Calculated properties

With isotropic Eliashberg theory in r2SCAN, we obtain for TiAl3-type Pd3Tl a Tc obtained from the isotropic Eliashberg equations with the r²SCAN functional of 0.0 K.
Calculations on S5Sc4Tb in I4/m with isotropic Eliashberg theory in r2SCAN yield a Tc obtained from the isotropic Eliashberg equations with the r²SCAN functional of 9.2 K.
With isotropic Eliashberg theory in r2SCAN, we obtain for IrMo in P4/mmm a Tc obtained from the isotropic Eliashberg equations with the r²SCAN functional of 0.3 K. Experiment gives IrMo (hexagonal, P63/mmc) a superconducting temperature of 1.85 K.
Calculations on BaRa in Pm-3m with isotropic Eliashberg theory in r2SCAN yield a Tc obtained from the isotropic Eliashberg equations with the r²SCAN functional of 0.0 K.
Calculations on Sr2RhH6 in Fm-3m with isotropic Eliashberg theory in r2SCAN yield a Tc obtained from the isotropic Eliashberg equations with the r²SCAN functional of 0.0 K.
With isotropic Eliashberg theory in r2SCAN, we obtain for Lu3Th in Pm-3m a Tc obtained from the isotropic Eliashberg equations with the r²SCAN functional of 1.5 K.
Calculations on LiPdH in I41md with isotropic Eliashberg theory in r2SCAN yield a Tc obtained from the isotropic Eliashberg equations with the r²SCAN functional of 2.4 K.
Calculations on B4InLi5 in P2/m with isotropic Eliashberg theory in r2SCAN yield a Tc obtained from the isotropic Eliashberg equations with the r²SCAN functional of 2.7 K.
With isotropic Eliashberg theory in r2SCAN, we obtain for Li2Ti4N5 in P-3m1 a Tc obtained from the isotropic Eliashberg equations with the r²SCAN functional of 17.4 K.
With isotropic Eliashberg theory in r2SCAN, we obtain for PoSnTh2 in R-3m a Tc obtained from the isotropic Eliashberg equations with the r²SCAN functional of 0.0 K.
With isotropic Eliashberg theory in r2SCAN, we obtain for Lu2RuZn in P4/mmm a Tc obtained from the isotropic Eliashberg equations with the r²SCAN functional of 0.2 K.
With isotropic Eliashberg theory in r2SCAN, we obtain for NbH (niobium monohydride) in Cmme a Tc obtained from the isotropic Eliashberg equations with the r²SCAN functional of 0.1 K.
With isotropic Eliashberg theory in r2SCAN, we obtain for Sb3SeZr5 in P63/mcm a Tc obtained from the isotropic Eliashberg equations with the r²SCAN functional of 4.0 K.